According to DFT (PBE), ZnPbSSe in Pmm2, #25 has a unit cell volume (Z = 1) of 106.5 Å³.